Calculated properties

When β-SiC (under biaxial strain of -3.6% in the (001) plane, other dimensions fixed) is calculated with GW (G0W0 from PBE), the theoretical lowest direct band-gap energy E$_{dir}$ is 5.689 eV. Experiment gives unstrained SiC (cubic, F-43m) a smallest direct gap of 6.0 eV (300 K).
When orthorhombic Si$_2$GeO$_6$ (C222, No. 21) (under an applied pressure of 5 GPa) is calculated with DFT (r2SCAN), the theoretical lowest direct band-gap energy E$_{dir}$ is 5.558 eV.